With r2SCAN, we obtain for CoNi3Rh3 in P63/m a Co 3d contribution to N(E_F) in states per eV per Co atom of 0.77, a Ni 3d contribution to N(E_F) in states per eV per Ni atom of 1.09 and a Rh 4d contribution to N(E_F) in states per eV per Rh atom of 0.62. Calculations on Zr5VFe4 in P4/mmm with r2SCAN yield a Zr 4d contribution to N(E_F) in states per eV per Zr atom of 0.29, a V 3d contribution to N(E_F) in states per eV per V atom of 0.24 and a Fe 3d contribution to N(E_F) in states per eV per Fe atom of 0.52.